According to r²SCAN+U, cubic bismuth ferrite [#198] has a unit cell volume of 265.4 Å³ and a number of formula units Z of 4.